Calculated properties

According to r2SCAN, Cu<sub>2</sub>PS<sub>4</sub> (space group I-42m) has a unit cell volume of 271.4 Å³, a number of atoms in the cell of 14 and a volume per atom of 19.39 Å³. At the AM05 level, AgCuCl<sub>2</sub> (space group P4/mmm) shows a cell volume (Z = 1) of 74.65 Å³ and a volume per atom of 18.66 Å³. At the LDA level, V<sub>3</sub>PtN (space group Pm-3m) shows a unit-cell volume (5 atoms) of 57.88 Å³ and a volume per atom of 11.58 Å³. According to r2SCAN, Cs<sub>2</sub>TeBrClF<sub>4</sub> (space group P-1) has a unit-cell volume of 506.2 Å³ and a number of formula units Z of 2. According to PET-MAD-S 1.6 (machine-learned potential), TaAu<sub>4</sub> (space group I4/m) has a unit-cell volume (Z = 2) of 172.7 Å³. At the r2SCAN level, Pd8InBi2 (space group Immm) shows a volume of the unit cell (22 atoms) of 389.4 Å³. According to PBEsol, Tl<sub>2</sub>InGaSe<sub>4</sub> (space group I-42m) has a conventional cell volume of 420.3 Å³, a number of formula units Z of 2 and a volume per atom of 26.27 Å³. According to RPBE, Li<sub>2</sub>CaSiO<sub>4</sub> (space group I-42m) has a volume of the conventional unit cell (16 atoms) of 175.5 Å³. According to PET-MAD-S 1.6+D3(BJ) (machine-learned potential), KNbN<sub>2</sub> (space group Fd-3m) has a unit cell volume (32 atoms) of 687.2 Å³. At the PET-OMAD-S (machine-learned potential) level, PtSe (space group Fm-3m) shows a unit cell volume (8 atoms) of 141.5 Å³. According to r2SCAN, W<sub>7</sub>C<sub>3</sub> (space group P6<sub>3</sub>) has a volume of the conventional unit cell of 256.2 Å³ and a number of formula units Z of 2. According to r2SCAN, VWGe<sub>2</sub>Si<sub>2</sub> (space group C2/m) has a unit cell volume (Z = 2) of 166.0 Å³. According to PET-OMat-S (machine-learned potential), Ga<sub>2</sub>Al<sub>5</sub>As<sub>5</sub>P<sub>2</sub> (space group R3m) has a unit cell volume (hexagonal axes, 42 atoms) of 957.2 Å³. At the optB88-vdW level, SbSeI (space group Pnma) shows a unit-cell volume of 393.1 Å³, a number of atoms in the cell of 12 and a volume per atom of 32.76 Å³. According to r²SCAN+rVV10, In<sub>6</sub>WO<sub>12</sub> (space group R-3) has a volume of the conventional unit cell (hexagonal axes) of 696.0 Å³ and a number of formula units Z of 3. At the r2SCAN level, Rh<sub>6</sub>PdCu (space group C2/m) shows a cell volume V of 218.0 Å³, a number of atoms in the cell of 16 and a volume per atom of 13.63 Å³. At the PET-OMat-S (machine-learned potential) level, CsPbBr<sub>3</sub> (space group Amm2) (remark: doubtful) shows a unit cell volume (Z = 4) of 841.1 Å³. At the PBEsol level, Zr<sub>2</sub>CoSi (space group Pmc2<sub>1</sub>) shows a unit cell volume of 134.3 Å³ and a number of formula units Z of 2. At the LDA level, MgIn<sub>2</sub>SiO<sub>6</sub> (space group I4/m) shows a unit cell volume (20 atoms) of 194.7 Å³. According to r2SCAN, CaPd<sub>2</sub>As<sub>2</sub> (space group I4/mmm) has a volume of the conventional unit cell of 189.3 Å³ and a number of atoms in the cell of 10. According to PBE, Ta2Co (space group I4/mcm) has a unit-cell volume of 186.7 Å³, a number of formula units Z of 4 and a volume per atom of 15.56 Å³. At the SevenNet-0 (machine-learned potential) level, Ga2YN3 (space group Immm) shows a unit cell volume (12 atoms) of 137.7 Å³. At the r2SCAN level, TaW3IrC4 (space group P63mc) shows a conventional cell volume (Z = 2) of 200.5 Å³. At the MACE-MPA-0 (machine-learned potential) level, NaKNb2O6 (space group R3) shows a unit cell volume (hexagonal axes) of 403.3 Å³ and a number of atoms in the cell of 30. According to r²SCAN+rVV10, Rb<sub>3</sub>PmTb<sub>2</sub>Te<sub>6</sub> (space group C2/m) has a unit cell volume (Z = 2) of 896.9 Å³. According to PBE, NiMoP<sub>2</sub> (space group P6<sub>3</sub>/mmc) has a unit-cell volume (Z = 2) of 108.6 Å³ and a volume per atom of 13.57 Å³. At the HSE03 level, TaTiZn<sub>4</sub> (space group Pmmm) shows a cell volume of 91.80 Å³, a number of formula units Z of 1 and a volume per atom of 15.30 Å³. According to r²SCAN+D4, RbMgCl<sub>3</sub> (space group Pm-3m) has a volume of the conventional unit cell (5 atoms) of 124.1 Å³. At the LDA level, CuGe<sub>2</sub>P<sub>3</sub> (space group Imm2) shows a volume of the unit cell of 226.7 Å³, a number of formula units Z of 2 and a volume per atom of 18.89 Å³. According to PET-OMAD-S+D3(BJ) (machine-learned potential), In<sub>2</sub>SeS (space group R3m) has a unit cell volume (hexagonal axes, 12 atoms) of 311.3 Å³. According to r2SCAN, U<sub>2</sub>Np<sub>3</sub>ScP<sub>6</sub> (space group C2/m) has a unit-cell volume (24 atoms) of 548.6 Å³. According to PBE+D3(BJ), AgIn<sub>2</sub>Bi<sub>2</sub> (space group I4mm) has a unit cell volume of 258.9 Å³, a number of atoms in the cell of 10 and a volume per atom of 25.89 Å³.